{"compound": "Mg6ZrO8", "space_group": "Fm-3m", "system": "Mg vacancy", "method": "HSE06", "remark": "The perfect crystal gains by a distortion that a defect or a carrier set off in another calculation, so it is probably unstable at 0 K, and these numbers are for the undistorted form", "transition level ε(2+/+) measured down from the CBM [eV]": 6.02, "transition level ε(+/−) measured from the VBM [eV]": 0.78, "transition level ε(+/−) measured down from the CBM [eV]": 5.43, "transition level ε(−/2−) measured from the VBM [eV]": 0.97, "transition level ε(−/2−) measured down from the CBM [eV]": 5.25}
{"compound": "Mg2AsN3", "space_group": "Cmc2_1", "system": "point defect N_As", "method": "r2SCAN with HSE06 band edges", "transition level ε(4+/3+) measured down from the CBM [eV]": 4.06, "transition level ε(+/0) measured from the VBM [eV]": 1.51, "donor ionization energy (+/0) [eV]": 2.59, "acceptor ionization energy (0/−) [eV]": 3.04, "transition level ε(0/−) measured down from the CBM [eV]": 1.06}
{"compound": "AcSF", "space_group": "P4/nmm", "system": "point defect V_Ac", "method": "HSE06", "remark": "further charges may be stable", "transition level ε(3+/+) measured down from the CBM [eV]": 2.26, "transition level ε(+/−) measured from the VBM [eV]": 1.32, "transition level ε(+/−) measured down from the CBM [eV]": 1.60, "transition level ε(−/3−) measured from the VBM [eV]": 1.50, "transition level ε(−/3−) measured down from the CBM [eV]": 1.42}
{"compound": "Ba2Zr7O16", "space_group": "R-3", "system": "point defect Mn_Zr, site 3a: 0 0 0", "method": "r2SCAN with HSE06 band edges", "transition level ε(3+/2+) measured down from the CBM [eV]": 4.86, "transition level ε(2+/+) measured from the VBM [eV]": 0.77, "transition level ε(2+/+) measured down from the CBM [eV]": 4.65, "transition level ε(+/0) measured from the VBM [eV]": 0.89, "donor ionization energy (+/0) [eV]": 4.54}
{"compound": "beta-carborundum", "system": "point defect P_Si", "method": "HSE06", "remark": "further charges may be stable", "donor ionization energy (+/0) [eV]": 0.04, "observed": "SiC (4H, P63mc): defect level below the conduction band = 93 meV, or 0.093 eV (for P, donor)"}
{"compound": "zircon-type scandium(III) phosphate", "space_group": "I4_1/amd", "system": "point defect S_O", "method": "r2SCAN with HSE06 band edges", "remark": "further charges may be stable", "transition level ε(4+/2+) measured down from the CBM [eV]": 6.20}
{"compound": "LN-type zinc tin trioxide", "system": "point defect V_Zn", "method": "HSE06", "remark": "further charges may be stable", "transition level ε(3+/2+) measured down from the CBM [eV]": 2.45, "transition level ε(+/0) measured from the VBM [eV]": 1.11, "donor ionization energy (+/0) [eV]": 2.03}